Calculated properties

K4IrO6 in R-3c / r2SCAN meta-GGA / spin-orbit-corrected cohesive energy E_coh 3.73 eV atom⁻¹
BiAlO3 in Pcca / r2SCAN meta-GGA / elastic constant C44 61.7 GPa / elastic constant C55 39.6 GPa / elastic constant C66 71.6 GPa